Computed values

At the DFT-HSE06 level, the (110) surface plane of ordered AgAlSe0.5S1.5 [C2] (outermost layer S, subsurface Al, from the bulk band edges) shows an E_vac − E_VBM of 6.83 eV.
At the r²SCAN+U level, the (010) surface of BaCo3O6 [C2/m] (ending in CoO2 over BaCoO2, from the bulk band edges) shows an E_vac − E_VBM of 5.94 eV.
At the DFT-HSE06 level, the (0001) surface plane of SrAgP [P63/mmc] (outermost layer half a layer of Sr, subsurface AgP, from the bulk band edges) (remark: The ionisation energy lies outside the usual range, so it may be wrong) shows an E_vac − E_VBM of 1.30 eV.
At the DFT-r2SCAN level, the (101) surface of perovskite SrTaO2N [I4/mcm] (ending in half a plane of SrN over O, from the bulk band edges) shows an E_vac − E_VBM of 4.90 eV.
According to DFT-r2SCAN, the (10-1) surface plane of Ca4GaNbO8 [P21/c] (outermost layer Ca, subsurface O, from the bulk band edges) has an E_vac − E_VBM of 5.11 eV.
According to r²SCAN+U, the (010) surface plane of ordered Sr0.5Ca0.5MnO3 [Pmc21] (outermost layer 2 O, subsurface O, from the bulk band edges) has an E_vac − E_VBM of 6.20 eV.
According to r²SCAN+rVV10, the (11-1) surface plane of Au2Sb3Xe2F19 [P-1] (outermost layer F, subsurface F and F, from the bulk band edges) has an E_vac − E_VBM of 8.34 eV.
According to DFT-HSE06, the (102) surface of CdBeTe2 [I-42d] (ending in Te over Cd2Be2Te2, from the bulk band edges) has an E_vac − E_VBM of 5.73 eV.
According to r²SCAN+U, the (010) surface plane of AgZnNiF6 [C2/c] (outermost layer Zn, subsurface 2 F and NiF2, from the bulk band edges) has an E_vac − E_VBM of 7.07 eV.
According to DFT-HSE06, the (001) surface plane of BaCaMnTe3 [Cmcm] (outermost layer half a layer of Ca, subsurface Te, from the bulk band edges) has an E_vac − E_VBM of 4.70 eV.
According to DFT-HSE06, the (11-20) surface plane of Ba3YScS6 [R-3c] (outermost layer 2 Ba, subsurface 2 S, from the bulk band edges) has an E_vac − E_VBM of 4.61 eV.
According to DFT-HSE06, the (010) surface of Ba2WO3F4 [Cc] (ending in BaO over F, from the bulk band edges) has an E_vac − E_VBM of 8.61 eV.
According to r²SCAN+U, the (100) surface plane of CoB2O4 (cobalt metaborate) [C2/c] (outermost layer B, subsurface 2 O, from the bulk band edges) has an E_vac − E_VBM of 6.45 eV.
At the DFT-HSE06 level, the (112) surface plane of ordered Ge0.5Si0.5O2 [I-4] (outermost layer O, subsurface GeSi, from the bulk band edges) shows an E_vac − E_VBM of 9.81 eV.
At the DFT-r2SCAN level, the (101) surface plane of Ba2IrO5 [Pnma] (outermost layer 2 O, subsurface Ba, from the bulk band edges) shows an E_vac − E_VBM of 4.37 eV.
At the DFT-r2SCAN level, the (100) surface plane of BaS3 (barium trisulfide) [Aea2] (13.7 Å film) shows an E_vac − E_VBM of 4.49 eV.